{"formula": "monoclinic HfO2", "sg": "P21/c", "case": "In on Hf's site next to La on Hf's site", "xc": "HSE06", "remark": "the host may rearrange around In_Hf–La_Hf(+2); shallow levels aren't counted", "highest stable charge state q_max [e]": 2}